Calculated properties

## RuPd3In4 (space group P4/mmm)
r2SCAN results
mean Bader charge (Ru): -0.64 e
mean Bader charge (Pd): -0.61 e
mean Bader charge (In): 0.61 e

## AgAl5CuPt (space group P3m1)
r2SCAN results
volume: 15.7 Å³ per atom

## amorphous 83.5Al2O3–16.5MgO (mol%)
r2SCAN+rVV10 results
remark: a learned potential made the glass
density: 3.17 g/cm³

## Ge3Se2Te (space group P3m1), arsenic replacing germanium, 1b site (1/3, 2/3, 0.32), under the growth conditions most favorable for the defect
r2SCAN+rVV10 with HSE06 band edges results
remark: further charges may be stable
formation energy with Fermi level in mid gap: 0.58 eV

## orthorhombic LaYO3 (space group Pnma)
GW (G0W0@PBEsol) results
calculated band gap: 7.46 eV

## MnNiZn2 (space group I4/mmm)
r2SCAN results
interband ε2 (3 eV): 15
interband ε2 (5 eV): 7.2

## Cu2Mn2Mo3O12 (space group P212121)
r2SCAN+U results
formation energy: -1.76 eV per atom

## Cu4HfTe4 (space group I-42m), free holes
HSE06 with spin–orbit coupling results
Seebeck coefficient at 300 K (doping 1e+18 per cm³): 483 μV/K
Seebeck coefficient at 300 K (doping 1e+19 per cm³): 295 μV/K
Seebeck coefficient at 300 K (doping 1e+20 per cm³): 158 μV/K
Seebeck coefficient at 300 K (doping 1e+21 per cm³): 76 μV/K